Computed values

* hexagonal O₉Sc₂Se₃ (space group #176), conduction-band electrons: r²SCAN+SOC S (300 K, doping 1e+18 cm⁻³) -537 uV/K, S (300 K, doping 1e+19 cm⁻³) -341 uV/K, S (300 K, doping 1e+20 cm⁻³) -159 uV/K, S (300 K, doping 1e+21 cm⁻³) -40 uV/K
* monoclinic BiSTe (space group #12), p-type carriers: HSE06+SOC S (300 K, doping 1e+18 cm⁻³) -53 uV/K, S (300 K, doping 1e+19 cm⁻³) -40 uV/K, S (300 K, doping 1e+20 cm⁻³) 46 uV/K, S (300 K, doping 1e+21 cm⁻³) 18 uV/K
* diamond-cubic Ge (space group Fd-3m), electrons: r²SCAN+SOC (remark: The undoped crystal's own electrons and holes change the coefficient by 10 μV/K or more up to 10¹⁸ per cm³ at 600 K and up to 10¹⁹ at 900 K, and the second set's often at heavier doping and lower temperature too. Those values hang on the gap, and on giving electrons and holes the same relaxation time. r2SCAN usually makes a gap too narrow. HSE06 gives these bands a gap of 0.69 eV) S (300 K, doping 1e+18 cm⁻³) -370 uV/K, S (300 K, doping 1e+19 cm⁻³) -213 uV/K, S (300 K, doping 1e+20 cm⁻³) -75 uV/K
* tetragonal Ga₂Se₅ (space group #87), p-type carriers: r²SCAN+SOC S (300 K, doping 1e+18 cm⁻³) 670 uV/K, S (300 K, doping 1e+19 cm⁻³) 472 uV/K, S (300 K, doping 1e+20 cm⁻³) 277 uV/K, S (300 K, doping 1e+21 cm⁻³) 95 uV/K
* trigonal AlSiTe₃ (space group #162), conduction-band electrons: r²SCAN+SOC S (300 K, doping 1e+18 cm⁻³) -506 uV/K, S (300 K, doping 1e+19 cm⁻³) -310 uV/K, S (300 K, doping 1e+20 cm⁻³) -137 uV/K, S (300 K, doping 1e+21 cm⁻³) -47 uV/K
* tetragonal H₄PtRb₂ (space group #136), conduction-band electrons: r²SCAN+SOC S (300 K, doping 1e+18 cm⁻³) -620 uV/K, S (300 K, doping 1e+19 cm⁻³) -422 uV/K, S (300 K, doping 1e+20 cm⁻³) -233 uV/K, S (300 K, doping 1e+21 cm⁻³) -80 uV/K
* monoclinic Ag₂HgSe₂SiTe₂ (space group #5), conduction-band electrons: r²SCAN+SOC (remark: The undoped crystal's own electrons and holes change the coefficient by 10 μV/K or more up to 10¹⁹ per cm³ at 900 K, and the second set's often at heavier doping and lower temperature too. Those values hang on the gap, and on giving electrons and holes the same relaxation time. r2SCAN usually makes a gap too narrow. HSE06 gives these bands a gap of 0.88 eV) S (300 K, doping 1e+18 cm⁻³) -241 uV/K, S (300 K, doping 1e+19 cm⁻³) -97 uV/K, S (300 K, doping 1e+20 cm⁻³) -70 uV/K
* BaCaCr2O8 (space group P-3m1), electrons: r²SCAN+SOC S (300 K, doping 1e+18 cm⁻³) -765 uV/K, S (300 K, doping 1e+19 cm⁻³) -567 uV/K, S (300 K, doping 1e+20 cm⁻³) -369 uV/K, S (300 K, doping 1e+21 cm⁻³) -178 uV/K
* cubic GeIn₄S₄ (space group #205), p-type carriers: r²SCAN+SOC S (300 K, doping 1e+18 cm⁻³) 567 uV/K, S (300 K, doping 1e+19 cm⁻³) 371 uV/K, S (300 K, doping 1e+20 cm⁻³) 188 uV/K
* rhombohedral pyrochlore La₃O₁₄Sb₃Zn₂, p-type carriers: r²SCAN+SOC S (300 K, doping 1e+18 cm⁻³) 646 uV/K, S (300 K, doping 1e+19 cm⁻³) 448 uV/K, S (300 K, doping 1e+20 cm⁻³) 255 uV/K, S (300 K, doping 1e+21 cm⁻³) 97 uV/K
* orthorhombic BiO₉P₃ (space group #20), p-type carriers: HSE06+SOC S (300 K, doping 1e+18 cm⁻³) 722 uV/K, S (300 K, doping 1e+19 cm⁻³) 524 uV/K, S (300 K, doping 1e+20 cm⁻³) 328 uV/K, S (300 K, doping 1e+21 cm⁻³) 141 uV/K
* BaGe7P12 (space group R-3), holes: HSE06+SOC S (300 K, doping 1e+18 cm⁻³) 510 uV/K, S (300 K, doping 1e+19 cm⁻³) 315 uV/K, S (300 K, doping 1e+20 cm⁻³) 146 uV/K, S (300 K, doping 1e+21 cm⁻³) 64 uV/K
* hexagonal Nb₃S₆Y (space group #193), conduction-band electrons: HSE06+SOC S (300 K, doping 1e+18 cm⁻³) -493 uV/K, S (300 K, doping 1e+19 cm⁻³) -297 uV/K, S (300 K, doping 1e+20 cm⁻³) -122 uV/K
* wurtzite BeTe (space group P63mc), electrons: r²SCAN+SOC S (300 K, doping 1e+18 cm⁻³) -552 uV/K, S (300 K, doping 1e+19 cm⁻³) -356 uV/K, S (300 K, doping 1e+20 cm⁻³) -182 uV/K, S (300 K, doping 1e+21 cm⁻³) -78 uV/K
* orthorhombic BiO₉V₃ (space group #20), conduction-band electrons: r²SCAN+SOC (remark: The electrons are so heavy that they may hop rather than move in bands, which the calculation assumes) S (300 K, doping 1e+18 cm⁻³) -715 uV/K, S (300 K, doping 1e+19 cm⁻³) -517 uV/K, S (300 K, doping 1e+20 cm⁻³) -319 uV/K, S (300 K, doping 1e+21 cm⁻³) -121 uV/K
* TiAsTe (space group Immm), electrons: HSE06+SOC S (300 K, doping 1e+18 cm⁻³) 12 uV/K, S (300 K, doping 1e+19 cm⁻³) 12 uV/K, S (300 K, doping 1e+20 cm⁻³) 7 uV/K, S (300 K, doping 1e+21 cm⁻³) -34 uV/K